Formula & Space group & Functional & Result \\
\hline
B2 YMg & Pm-3m & optB88-vdW & volume of the conventional unit cell 53.69 Å³; number of formula units Z 1 \\
CVMo & P2/m & PET-OMat-S (machine-learned potential) & cell volume V (6 atoms) 70.74 Å³ \\